Calculated properties

formula, symmetry, method, remark, result
Li2BC2, "I4/mmm, No. 139", GGA-PBE, -, unit cell volume 98.13 Å³; number of atoms in the cell 10
Sc2Pt4GaSi3, P-4m2, r²SCAN, -, cell volume V 164.0 Å³; number of atoms in the cell 10; volume per atom 16.40 Å³
Al4PAs3, Pmm2, r²SCAN, -, cell volume V (8 atoms) 177.9 Å³; volume per atom 22.24 Å³
YVGe, I4/mmm, r²SCAN, -, cell volume V 245.8 Å³; number of atoms in the cell 12; volume per atom 20.48 Å³
KRh2P2, "I4/mmm, No. 139", r2SCAN+rVV10, -, cell volume V (10 atoms) 195.7 Å³
Y3MnO6, "Cmc21, No. 36", r2SCAN+U, -, volume of the unit cell (Z = 4) 534.0 Å³
ε-TiH2, I4/mmm, PET-MAD-S 1.6 (machine-learned potential), doubtful: it relaxed to a cell whose proportions differ from the given one's by over 8%, unit-cell volume (6 atoms) 43.34 Å³
Sr4In2Zn6Sn3Ge5, "Fmm2, No. 42", GGA-PBEsol, -, unit cell volume (80 atoms) 1807 Å³; volume per atom 22.58 Å³
FeSi-type RuSi, P213, PET-MAD-S 1.6 (machine-learned potential), -, conventional cell volume 104.9 Å³; number of atoms in the cell 8
Hg8MgCdSe8Te2, "C2, No. 5", r²SCAN, -, cell volume V 1219 Å³; number of formula units Z 2
ZrW2SeS5, "Cm, No. 8", r2SCAN+rVV10, -, unit-cell volume 358.5 Å³; number of formula units Z 2; volume per atom 19.92 Å³
ScZr2NbFe8, "R3m, No. 160", r2SCAN+rVV10, -, "unit cell volume (hexagonal axes, 36 atoms) 516.2 Å³; volume per atom 14.34 Å³"
Ba2Mg15Zn2, R-3m, r²SCAN, -, unit cell volume (hexagonal axes) 1456 Å³; number of atoms in the cell 57
AcAuBi2, "P4/nmm, No. 129", r2SCAN+rVV10, -, unit cell volume (Z = 2) 236.2 Å³
MgNiGeO4, "Imma, No. 74", r2SCAN+U, -, conventional cell volume (28 atoms) 280.0 Å³
cubic perovskite caesium cadmium fluoride, -, GGA-PBE, -, conventional cell volume (5 atoms) 94.74 Å³
BaNbS3, "Pm-3m, No. 221", r²SCAN, -, unit cell volume 116.0 Å³; number of formula units Z 1
HfRu2N3, "P-3m1, No. 164", GGA-PBE, -, unit-cell volume (6 atoms) 61.94 Å³
C18H20CuN4O6, P-1, r2SCAN+rVV10, -, volume of the conventional unit cell 455.2 Å³; number of atoms in the cell 49
YCu3Te3, "R-3, No. 148", r²SCAN, -, "conventional cell volume (hexagonal axes, 42 atoms) 1003 Å³"
LaNaOS, "P4/nmm, No. 129", PBE+D3(BJ), -, cell volume 156.2 Å³; number of atoms in the cell 8
In2Al2PSbAs2, "Pm, No. 6", GGA-PBEsol, -, volume of the unit cell 209.3 Å³; number of formula units Z 1
Ta4Ge3, "R3m, No. 160", GGA-PBE, -, cell volume (hexagonal axes) 365.0 Å³; number of formula units Z 3
LuCu, Cmcm, r2SCAN+rVV10, -, volume of the unit cell 155.4 Å³; number of atoms in the cell 8
KNaTiF6, "P4/nmm, No. 129", GGA-PBEsol, -, conventional cell volume 288.5 Å³; number of atoms in the cell 18
CuCoSnS4, "Imma, No. 74", BEEF-vdW, -, unit cell volume (Z = 4) 518.7 Å³
AlB2N2Sb, "Cm, No. 8", rVV10, -, cell volume V 194.7 Å³; number of atoms in the cell 12
Zr3Rh2PdAl3, "P-62m, No. 189", MS-PBEl, -, conventional cell volume (9 atoms) 156.1 Å³; volume per atom 17.34 Å³
NaLaZr2O6, "P4/mmm, No. 123", GGA-PBEsol, -, unit cell volume (Z = 1) 137.4 Å³
ZrTaSb, I4/mmm, r²SCAN, -, unit cell volume (Z = 4) 252.8 Å³; volume per atom 21.07 Å³
BaMg2O3, "Immm, No. 71", r²SCAN, -, cell volume (Z = 2) 158.2 Å³
alpha-quartz GeO2, P3221, CHGNet 0.3.0 (machine-learned potential), -, unit-cell volume (Z = 3) 129.8 Å³